[GGA-PBEsol] Mn5Ge (P-3m1): conventional cell volume (Z = 1) = 66.92 Å³, volume per atom = 11.15 Å³